{"compound": "a-La₂O₃-TeO₂ (29 mol% La₂O₃, balance TeO₂)", "method": "r²SCAN+rVV10", "remark": "a learned potential made the glass", "lattice vibrational entropy at 300 K [k_B per atom]": 3.10, "ZPE [meV atom⁻¹]": 56.8}
{"compound": "amorphous W45Al25Hf15Si15", "method": "r2SCAN", "remark": "a learned potential made the glass; some cells are partly ordered", "lattice vibrational entropy at 300 K [k_B per atom]": 3.79, "ZPE [meV atom⁻¹]": 37.4}
{"compound": "Co₈₁B₁₀P₉ amorphous alloy", "method": "r2SCAN", "remark": "a learned potential made the glass", "lattice vibrational entropy at 300 K [k_B per atom]": 3.22, "ZPE [meV atom⁻¹]": 44.3}
{"compound": "a-SiO₁.₃₁N₀.₄₆", "method": "r²SCAN+rVV10", "remark": "a learned potential made the glass; the cells have voids", "lattice vibrational entropy at 300 K [k_B per atom]": 1.49, "ZPE [meV atom⁻¹]": 107}
{"compound": "amorphous HfO₂-doped ZnO (20 mol% HfO₂)", "method": "r²SCAN+rVV10", "remark": "a learned potential made the glass", "lattice vibrational entropy at 300 K [k_B per atom]": 2.81, "ZPE [meV atom⁻¹]": 59.0}
{"compound": "Co₈₆B₁₄ amorphous alloy", "method": "r2SCAN", "remark": "a learned potential made the glass", "lattice vibrational entropy at 300 K [k_B per atom]": 3.24, "ZPE [meV atom⁻¹]": 44.6}
{"compound": "a-Se₃₈Te₂₇Ge₂₄Sn₁₁", "method": "r²SCAN+rVV10", "remark": "a learned potential made the glass", "lattice vibrational entropy at 300 K [k_B per atom]": 5.33, "ZPE [meV atom⁻¹]": 23.3}
{"compound": "amorphous Al60Zn27P13 oxide", "method": "r²SCAN+rVV10", "remark": "a learned potential made the glass", "lattice vibrational entropy at 300 K [k_B per atom]": 1.91, "ZPE [meV atom⁻¹]": 87.3}